formula	space group	functional	remark	result
Ca3GeP	Pm-3m	DFT-PBE	-	cell volume (Z = 1) 156.6 Å³
tetragonal MnFe$_{5}$Ga$_{4}$	#123	HISS	doubtful: it relaxed to a cell whose proportions differ from the given one's by over 8%	unit-cell volume (10 atoms) 142.9 Å³